Task: estimate the r2SCAN with spin–orbit coupling result for rhombohedral Ca1 H12 O12 P6 Sn1 (R-3).
Answer: spin-splitting energy ΔE (VB) 0.00 meV, spin-splitting parameter α of the valence band 0.00 eV Å, CB spin splitting 0.00 meV and spin-splitting coefficient αCB 0.00 eV Å

Task: estimate the r2SCAN with spin–orbit coupling result for C12H14ClN5O2S (P-1).
Answer: spin-splitting energy ΔE (VB) 0.00 meV, spin-splitting parameter α of the valence band 0.00 eV Å, CB spin splitting 0.00 meV and spin-splitting coefficient αCB 0.00 eV Å

Q: What does r2SCAN with spin–orbit coupling give for C20H24Br2N8O6S2 (P-1)?
A: The spin-splitting energy ΔE (VB) is 0.00 meV, the spin-splitting parameter α of the valence band is 0.00 eV Å, the CB spin splitting is 0.00 meV and the spin-splitting coefficient αCB is 0.00 eV Å.

Task: estimate the r2SCAN with spin–orbit coupling result for orthorhombic N2 O1 Zr2 (Pnma).
Answer: spin-splitting energy ΔE (VB) 0.00 meV, spin-splitting parameter α of the valence band 0.00 eV Å, CB spin splitting 0.00 meV and spin-splitting coefficient αCB 0.00 eV Å

Q: What does r2SCAN with spin–orbit coupling give for orthorhombic Ba1 O5 Sn1 Sr2 (Immm)?
A: The spin-splitting energy ΔE (VB) is 0.00 meV, the spin-splitting parameter α of the valence band is 0.00 eV Å, the CB spin splitting is 0.00 meV and the spin-splitting coefficient αCB is 0.00 eV Å.

Q: What does r2SCAN with spin–orbit coupling give for monoclinic Au1 Ga1 Se2 (Cc)?
A: The spin-splitting energy ΔE (VB) is 12 meV, the spin-splitting parameter α of the valence band is 0.25 eV Å and the CB spin splitting is 33 meV.

Q: What does r2SCAN with spin–orbit coupling give for cubic As1 Br6 Cu1 K2 (Fm-3m)?
A: The spin-splitting energy ΔE (VB) is 0.00 meV, the spin-splitting parameter α of the valence band is 0.00 eV Å, the CB spin splitting is 0.00 meV and the spin-splitting coefficient αCB is 0.00 eV Å.

Q: What does r2SCAN with spin–orbit coupling give for trigonal Bi1 O8 P2 Tl3 (P-3m1)?
A: The spin-splitting energy ΔE (VB) is 0.00 meV, the spin-splitting parameter α of the valence band is 0.00 eV Å, the CB spin splitting is 0.00 meV and the spin-splitting coefficient αCB is 0.00 eV Å.

Q: What does r2SCAN with spin–orbit coupling give for triclinic Ge1 K2 S2 Se1 (P-1)?
A: The spin-splitting energy ΔE (VB) is 0.00 meV, the spin-splitting parameter α of the valence band is 0.00 eV Å, the CB spin splitting is 0.00 meV and the spin-splitting coefficient αCB is 0.00 eV Å.

Task: estimate the r2SCAN with spin–orbit coupling result for orthorhombic Ba1 La1 Li1 S3 (Pnma).
Answer: spin-splitting energy ΔE (VB) 0.00 meV, spin-splitting parameter α of the valence band 0.00 eV Å, CB spin splitting 0.00 meV and spin-splitting coefficient αCB 0.00 eV Å

Q: What does r2SCAN with spin–orbit coupling give for triclinic C3H4KN9O3 (P-1)?
A: The spin-splitting energy ΔE (VB) is 0.00 meV, the spin-splitting parameter α of the valence band is 0.00 eV Å, the CB spin splitting is 0.00 meV and the spin-splitting coefficient αCB is 0.00 eV Å.

Task: estimate the r2SCAN with spin–orbit coupling result for orthorhombic Al4 Ba1 O8 Pb1 (Imm2).
Answer: spin-splitting energy ΔE (VB) 5 meV, CB spin splitting 23 meV and spin-splitting coefficient αCB 0.11 eV Å